Simulation summary

## Cu2O3 in Fdd2
r2SCAN + SOC results
remark: The undoped crystal's own electrons and holes change the coefficient by 10 μV/K or more up to 10¹⁸ per cm³ at 300 K, up to 10²⁰ at 600 K and up to 10²¹ at 900 K, and the second set's often at heavier doping and lower temperature too. Those values, of which some even have their sign reversed, hang on the gap, and on giving electrons and holes the same relaxation time. r2SCAN usually makes a gap too narrow. HSE06 gives these bands a gap of 1.52 eV; The holes are so heavy that they may hop rather than move in bands, which the calculation assumes
undoped conductivity over relaxation time (300 K): 0.0048 ×10¹⁸ per Ω m s
undoped conductivity over relaxation time (600 K): 0.63 ×10¹⁸ per Ω m s
undoped conductivity over relaxation time (900 K): 3.5 ×10¹⁸ per Ω m s